Simulation summary

compound; symmetry; method; result
tetragonal MoRuAl; I4mm; LDA; "conventional cell volume 82.41 Å³; number of atoms in the cell 6; volume per atom 13.73 Å³"
trigonal SnGe; P-3m1; MACE-MPA-0 (machine-learned potential); "unit-cell volume 118.4 Å³; number of formula units Z 2"
cubic Ca2Ru2O7; Fd-3m; HSE06; "volume of the unit cell (Z = 8) 1051 Å³; volume per atom 11.94 Å³"
orthorhombic SrMg2Ti2O7; Imm2; PBEsol; "cell volume V 264.8 Å³; number of formula units Z 2"